First-principles data

At the rev-vdW-DF2 level, RbHS·H2O in Cmc21, orthorhombic shows a conventional cell volume of 395.3 Å³ and a number of atoms in the cell of 24.
According to BEEF-vdW, phi-AgIn2 in I4/mcm has a volume of the conventional unit cell (Z = 4) of 294.7 Å³.
According to r²SCAN+D4, LaSbTe in Pnma, orthorhombic has a unit cell volume (12 atoms) of 377.0 Å³ and a volume per atom of 31.42 Å³.
According to DFT (PBEsol), V2TaNbC4 in Pmm2 has a cell volume of 79.51 Å³ and a number of formula units Z of 1.
According to PET-OMat-S (machine-learned potential), Sn11Si in Cm, monoclinic has a unit cell volume (24 atoms) of 847.2 Å³.
At the DFT (r2SCAN) level, Ru2Ge in P63/mmc, hexagonal (remark: doubtful) shows a conventional cell volume of 84.18 Å³ and a number of formula units Z of 2.
At the DFT (r2SCAN) level, Li3Ge in R-3m, rhombohedral shows a conventional cell volume (hexagonal axes, Z = 12) of 719.0 Å³ and a volume per atom of 14.98 Å³.
According to DFT (r2SCAN), GeAs2 in Pa-3 has a cell volume V of 248.9 Å³, a number of atoms in the cell of 12 and a volume per atom of 20.74 Å³.
At the DFT (r2SCAN) level, TaAlSi in Fdd2 shows a volume of the unit cell of 368.2 Å³ and a number of atoms in the cell of 24.
At the DFT (r2SCAN) level, Co5MgSc2B2 in P4/mbm, tetragonal shows a conventional cell volume of 231.0 Å³ and a number of formula units Z of 2.
According to DFT (r2SCAN), WFe14Si in Cmmm has a unit cell volume (32 atoms) of 379.2 Å³.
According to vdW-DF2, K2Cd(CN)4 in Fd-3m has a unit cell volume (88 atoms) of 2199 Å³.
At the HSEsol+SOC level, Pt4Ta in I4/m, tetragonal shows a unit-cell volume of 151.1 Å³ and a number of atoms in the cell of 10.
According to r²SCAN+rVV10, ZrRhCoTe6 in P-31m, trigonal has a unit-cell volume of 1379 Å³, a number of formula units Z of 6 and a volume per atom of 25.54 Å³.
At the GFN1-xTB (tight binding) level, Ti3CN2 in Immm, orthorhombic shows a unit cell volume of 113.0 Å³ and a number of formula units Z of 2.
According to PET-MAD-S 1.6+D3(BJ) (machine-learned potential), Cd2TeSe in P-4m2 has a cell volume V (4 atoms) of 125.7 Å³.
According to DFT (r2SCAN), Rb2SBr4 in I4/mmm has a unit cell volume of 528.9 Å³ and a number of formula units Z of 2.
At the r²SCAN+rVV10 level, V2SrTl4O8 in I41/a, tetragonal shows a unit cell volume (Z = 4) of 1121 Å³.
At the r²SCAN+U level, InMnO3 in P21/m, monoclinic shows a unit cell volume (Z = 2) of 118.2 Å³ and a volume per atom of 11.82 Å³.
At the r²SCAN+rVV10 level, ZnSr2Sb2 in Pmma, orthorhombic shows a cell volume of 315.6 Å³, a number of atoms in the cell of 10 and a volume per atom of 31.56 Å³.
According to DFT (r2SCAN), Ir2NpGe2 in P21/m, monoclinic has a cell volume of 180.8 Å³ and a number of atoms in the cell of 10.
According to r²SCAN+rVV10, MoB2S4 in P-6, hexagonal has a unit cell volume (49 atoms) of 790.4 Å³.
According to DFT (r2SCAN), Mg2LaGe2 in P4/mmm, tetragonal has a volume of the unit cell (Z = 1) of 112.2 Å³.
According to PBEsol+D3(BJ), MgTl2As2 in R-3m has a unit cell volume (hexagonal axes) of 371.8 Å³ and a number of atoms in the cell of 15.